orthorhombic CaGe [Cmcm, orthorhombic] by DFT-r2SCAN => calculated energy band gap 0.00 eV
trigonal ScMg2As2 [P-3m1, trigonal], (10-10) plane strained biaxially by -3% by HSE06+D3(BJ) => calculated energy band gap 0.00 eV
Na2WF7 [C2/c] by DFT-HSE06 => calculated energy band gap 2.03 eV
monoclinic TiU2Tl2S6 [C2/m, monoclinic] by r2SCAN+rVV10 => calculated energy band gap 0.00 eV
monoclinic C3H6N8O [P2_1/c, monoclinic], at 4 gigapascals by r2SCANh => calculated energy band gap 3.83 eV
tetragonal CuNb [P4/nmm, tetragonal] by DFT-HSE06 => calculated energy band gap 0.00 eV
monoclinic NpAgLi2S4 [P2/m, monoclinic] by DFT-HSE06 => calculated energy band gap 0.00 eV
K2TlPuO6 [Fm-3m] by DFT-HSE06 => calculated energy band gap 2.10 eV
cubic Al6Cd4O13 [I-43m, cubic] by DFT-HSE06 => calculated energy band gap 3.92 eV
orthorhombic Zn3PtCa(110) slab [Cmcm, orthorhombic], 5.1 Å thick film by SOGGA => calculated energy band gap 0.00 eV
trigonal CrNb3Zr2N6 [P3m1, trigonal], ferromagnetic by DFT-HSE06 => calculated energy band gap 0.00 eV
CsTl2VBr8 [P2/m] by DFT-HSE06 => calculated energy band gap 0.20 eV